Simulation summary

formula & space group & method & result \\
\hline
In2LiSr3 & P2/m & DFT-HSE06 & cell volume V 208.7 Å³; number of formula units Z 1 \\
B2 InPd & - & optB88-vdW & unit cell volume (Z = 1) 36.59 Å³ \\